Calculated properties

| compound | symmetry | system | functional | result |
|---|---|---|---|---|
| EuCuSeF | P4/nmm | - | DFT-r2SCAN | vibrational entropy (50 K) 23.2 J/(mol K); vibrational entropy (100 K) 61.2 J/(mol K); vibrational entropy (200 K) 117.2 J/(mol K); vibrational entropy (298 K) 154.4 J/(mol K); vibrational entropy (600 K) 222.0 J/(mol K); vibrational entropy (1000 K) 272.8 J/(mol K) |
| TiNi2In5 intermetallic | #139 | - | DFT-r2SCAN | energy above hull 121 meV/atom; cohesive energy 3.37 eV/atom; states at Fermi level 0.35 per eV per atom; unenhanced Sommerfeld coefficient 6.64 mJ/(mol K²); density 8.50 g/cm³ |
| LaPd6Au intermetallic | #123 | - | DFT-r2SCAN | energy above hull 51 meV/atom; cohesive energy 4.43 eV/atom; states at Fermi level 0.59 per eV per atom; unenhanced Sommerfeld coefficient 11.12 mJ/(mol K²); density 11.89 g/cm³; formation energy with spin-orbit coupling -0.432 eV/atom |
| La2Co2In intermetallic | #65 | - | DFT-r2SCAN | energy above hull 61 meV/atom; cohesive energy 4.19 eV/atom; states at Fermi level 0.47 per eV per atom; unenhanced Sommerfeld coefficient 5.60 mJ/(mol K²); density 7.05 g/cm³ |
| Ga2AlTe3 (gallium aluminum telluride) | #12 | - | r²SCAN+rVV10 | vibrational entropy (50 K) 40.2 J/(mol K); vibrational entropy (100 K) 96.0 J/(mol K); vibrational entropy (200 K) 178.8 J/(mol K); vibrational entropy (298 K) 233.4 J/(mol K); vibrational entropy (600 K) 334.8 J/(mol K); vibrational entropy (1000 K) 410.4 J/(mol K) |
| Sc2CuAu intermetallic | #123 | - | DFT-r2SCAN | energy above hull 13 meV/atom; cohesive energy 4.41 eV/atom; states at Fermi level 0.66 per eV per atom; unenhanced Sommerfeld coefficient 6.20 mJ/(mol K²); density 7.96 g/cm³; formation energy with spin-orbit coupling -0.588 eV/atom |
| CoFe2Se4 (cobalt iron selenide) | #8 | - | DFT-r2SCAN | energy above hull 91 meV/atom; cohesive energy 3.76 eV/atom; states at Fermi level 0.38 per eV per atom; unenhanced Sommerfeld coefficient 6.23 mJ/(mol K²); density 6.43 g/cm³ |
| PaNp2S6 (protactinium neptunium sulfide) | #71 | - | DFT-r2SCAN | energy above hull 0.0 meV/atom; cohesive energy 5.60 eV/atom; states at Fermi level 0.47 per eV per atom; unenhanced Sommerfeld coefficient 10.08 mJ/(mol K²); density 7.16 g/cm³; formation energy with spin-orbit coupling -1.920 eV/atom |
| MgY2Rh2 intermetallic | #71 | under 3 GPa | PBEsol+DMFT | electronic heat capacity coefficient γ 6.930 mJ/(mol K²) |
| Ba3SrNi intermetallic | #9 | - | r²SCAN+rVV10 | energy above hull 53 meV/atom; cohesive energy 2.67 eV/atom; states at Fermi level 0.66 per eV per atom; unenhanced Sommerfeld coefficient 7.80 mJ/(mol K²); density 3.75 g/cm³ |
| Pt2Ni3 intermetallic | #139 | (101) surface, 5.3 Å thick film | PBEsol+DMFT | electronic heat capacity coefficient γ 93.65 mJ/(mol K²) |
| ScMgAg2 | P4/mmm | - | DFT-r2SCAN | energy above hull 24 meV/atom; cohesive energy 3.11 eV/atom; states at Fermi level 0.54 per eV per atom; unenhanced Sommerfeld coefficient 5.04 mJ/(mol K²); density 6.20 g/cm³ |